Computed values

GGA-PBEsol run on Ti2GeO in R3m finished: lowest optical phonon at the zone centre (negative if imaginary) = 107.4 cm⁻¹